{"compound": "AlNb₂Ru₅Si₂", "space_group": "P4/mbm, #127", "method": "DFT-r2SCAN", "reflectance (450 nm) [%]": 52, "reflectance (550 nm) [%]": 49, "reflectance (633 nm) [%]": 53, "reflectance (650 nm) [%]": 53}
{"compound": "Ag₂AlLa₃", "space_group": "P4/mmm, #123", "method": "DFT-r2SCAN", "reflectance (450 nm) [%]": 53, "reflectance (550 nm) [%]": 55, "reflectance (633 nm) [%]": 59, "reflectance (650 nm) [%]": 60}
{"compound": "Au₂In₃Y₂", "space_group": "C2/m, #12", "method": "DFT-r2SCAN", "reflectance (450 nm) [%]": 53, "reflectance (550 nm) [%]": 58, "reflectance (633 nm) [%]": 61, "reflectance (650 nm) [%]": 61}
{"compound": "Ni₄ScTi", "space_group": "F4̄3m, #216", "method": "DFT-r2SCAN", "reflectance (450 nm) [%]": 56, "reflectance (550 nm) [%]": 61, "reflectance (633 nm) [%]": 75, "reflectance (650 nm) [%]": 75}
{"compound": "IrAuZn2", "space_group": "I4/mmm", "method": "DFT-r2SCAN", "reflectance (450 nm) [%]": 49, "reflectance (550 nm) [%]": 57, "reflectance (633 nm) [%]": 60, "reflectance (650 nm) [%]": 60}
{"compound": "BrPtSr₂", "space_group": "P2₁/m, #11", "method": "r2SCAN+rVV10", "reflectance (450 nm) [%]": 28, "reflectance (550 nm) [%]": 30, "reflectance (633 nm) [%]": 31, "reflectance (650 nm) [%]": 32}
{"compound": "GaIrPdSnSr", "space_group": "P4/nmm, #129", "method": "DFT-r2SCAN", "reflectance (450 nm) [%]": 47, "reflectance (550 nm) [%]": 57, "reflectance (633 nm) [%]": 60, "reflectance (650 nm) [%]": 61}
{"compound": "PdSb₂Th₆", "space_group": "P6̄2m, #189", "method": "r2SCAN+rVV10", "reflectance (450 nm) [%]": 57, "reflectance (550 nm) [%]": 67, "reflectance (633 nm) [%]": 70, "reflectance (650 nm) [%]": 70}
{"compound": "AmOSbZn", "space_group": "P4/nmm, #129", "method": "DFT-r2SCAN", "reflectance (450 nm) [%]": 33, "reflectance (550 nm) [%]": 33, "reflectance (633 nm) [%]": 30, "reflectance (650 nm) [%]": 29}
{"compound": "Mo₂TaTi₂", "space_group": "R3̄m, #166", "method": "DFT-r2SCAN", "reflectance (450 nm) [%]": 53, "reflectance (550 nm) [%]": 53, "reflectance (633 nm) [%]": 55, "reflectance (650 nm) [%]": 56}
{"compound": "Pd₂Sb₂Sr", "space_group": "P4/nmm, #129", "method": "DFT-r2SCAN", "reflectance (450 nm) [%]": 21, "reflectance (550 nm) [%]": 52, "reflectance (633 nm) [%]": 62, "reflectance (650 nm) [%]": 63}
{"compound": "MgCu2-type SrAl2", "space_group": "Fd-3m", "method": "DFT-r2SCAN", "reflectance (450 nm) [%]": 59, "reflectance (550 nm) [%]": 55, "reflectance (633 nm) [%]": 62, "reflectance (650 nm) [%]": 62}
{"compound": "La2Mg2Ru", "space_group": "C2/c", "method": "DFT-r2SCAN", "reflectance (450 nm) [%]": 55, "reflectance (550 nm) [%]": 53, "reflectance (633 nm) [%]": 53, "reflectance (650 nm) [%]": 53}
{"compound": "Sc3Ru3SiP2", "space_group": "P-62m", "method": "DFT-r2SCAN", "reflectance (450 nm) [%]": 47, "reflectance (550 nm) [%]": 46, "reflectance (633 nm) [%]": 51, "reflectance (650 nm) [%]": 51}
{"compound": "Ca3Ga2GeSi", "space_group": "Imm2", "method": "DFT-r2SCAN", "reflectance (450 nm) [%]": 46, "reflectance (550 nm) [%]": 43, "reflectance (633 nm) [%]": 40, "reflectance (650 nm) [%]": 40}
{"compound": "CoFeLa₂", "space_group": "R3m, #160", "method": "r2SCAN+rVV10", "reflectance (450 nm) [%]": 55, "reflectance (550 nm) [%]": 54, "reflectance (633 nm) [%]": 56, "reflectance (650 nm) [%]": 56}
{"compound": "AsC₂PTa₄", "space_group": "P6̄m2, #187", "method": "DFT-r2SCAN", "reflectance (450 nm) [%]": 45, "reflectance (550 nm) [%]": 51, "reflectance (633 nm) [%]": 53, "reflectance (650 nm) [%]": 53}
{"compound": "Ba₂In₃Pt", "space_group": "Cm, #8", "method": "DFT-r2SCAN", "reflectance (450 nm) [%]": 45, "reflectance (550 nm) [%]": 49, "reflectance (633 nm) [%]": 52, "reflectance (650 nm) [%]": 52}
{"compound": "B₂CCo₂Gd", "space_group": "I4/mmm, #139", "method": "DFT-r2SCAN", "reflectance (450 nm) [%]": 57, "reflectance (550 nm) [%]": 57, "reflectance (633 nm) [%]": 57, "reflectance (650 nm) [%]": 56}
{"compound": "RhPt4Cu3", "space_group": "I4/mmm", "method": "DFT-r2SCAN", "reflectance (450 nm) [%]": 67, "reflectance (550 nm) [%]": 71, "reflectance (633 nm) [%]": 73, "reflectance (650 nm) [%]": 73}
{"compound": "Mo5B2As", "space_group": "I4/mcm", "method": "DFT-r2SCAN", "reflectance (450 nm) [%]": 50, "reflectance (550 nm) [%]": 57, "reflectance (633 nm) [%]": 65, "reflectance (650 nm) [%]": 68}
{"compound": "Au₈LaZn₄", "space_group": "I4/mmm, #139", "method": "DFT-r2SCAN", "reflectance (450 nm) [%]": 62, "reflectance (550 nm) [%]": 72, "reflectance (633 nm) [%]": 77, "reflectance (650 nm) [%]": 77}
{"compound": "Al₄Zn₅", "space_group": "I4/mmm, #139", "method": "DFT-r2SCAN", "reflectance (450 nm) [%]": 86, "reflectance (550 nm) [%]": 76, "reflectance (633 nm) [%]": 71, "reflectance (650 nm) [%]": 71}
{"compound": "InLa₂Sn₉", "space_group": "P4/mmm, #123", "method": "DFT-r2SCAN", "reflectance (450 nm) [%]": 74, "reflectance (550 nm) [%]": 78, "reflectance (633 nm) [%]": 78, "reflectance (650 nm) [%]": 78}
{"compound": "Pt₂SSe₃Y₆", "space_group": "C2/m, #12", "method": "DFT-r2SCAN", "reflectance (450 nm) [%]": 24, "reflectance (550 nm) [%]": 26, "reflectance (633 nm) [%]": 20, "reflectance (650 nm) [%]": 19}
{"compound": "BiCu2Se3", "space_group": "C2/m", "method": "r2SCAN+rVV10", "reflectance (450 nm) [%]": 41, "reflectance (550 nm) [%]": 38, "reflectance (633 nm) [%]": 35, "reflectance (650 nm) [%]": 35}
{"compound": "defect pyrochlore O₃PbTc", "method": "DFT-r2SCAN", "reflectance (450 nm) [%]": 27, "reflectance (550 nm) [%]": 19, "reflectance (633 nm) [%]": 21, "reflectance (650 nm) [%]": 22}
{"compound": "NiSbZr", "space_group": "F4̄3m, #216", "method": "DFT-r2SCAN", "reflectance (450 nm) [%]": 46, "reflectance (550 nm) [%]": 42, "reflectance (633 nm) [%]": 35, "reflectance (650 nm) [%]": 34}
{"compound": "CaCu₂Mg₄", "space_group": "Cmmm, #65", "method": "DFT-r2SCAN", "reflectance (450 nm) [%]": 68, "reflectance (550 nm) [%]": 80, "reflectance (633 nm) [%]": 82, "reflectance (650 nm) [%]": 83}
{"compound": "Cu₅Zn₄", "space_group": "I4/mmm, #139", "method": "DFT-r2SCAN", "reflectance (450 nm) [%]": 53, "reflectance (550 nm) [%]": 54, "reflectance (633 nm) [%]": 93, "reflectance (650 nm) [%]": 94}
{"compound": "YMgTl", "space_group": "P-62m", "method": "DFT-r2SCAN", "reflectance (450 nm) [%]": 56, "reflectance (550 nm) [%]": 59, "reflectance (633 nm) [%]": 59, "reflectance (650 nm) [%]": 59}
{"compound": "LaNiRh2B", "space_group": "P4/mmm", "method": "DFT-r2SCAN", "reflectance (450 nm) [%]": 48, "reflectance (550 nm) [%]": 55, "reflectance (633 nm) [%]": 58, "reflectance (650 nm) [%]": 57}